Computed values

formula; symmetry; functional; result
orthorhombic Zr2Sn3O10 (zirconium tin oxide); Cmmm; r2SCAN; unit cell volume (Z = 4) 746.3 Å³
rhombohedral LiSbTeO6; R3; optB86b-vdW; "unit cell volume (hexagonal axes) 302.7 Å³; number of atoms in the cell 27; volume per atom 11.21 Å³"
rhombohedral PtNi2Si4 (platinum nickel silicide); R-3m; r2SCAN+rVV10; "unit cell volume (hexagonal axes) 283.0 Å³; number of formula units Z 3"
InGa3As2Sb2; Pm; PBE; "unit cell volume 227.9 Å³; number of formula units Z 1"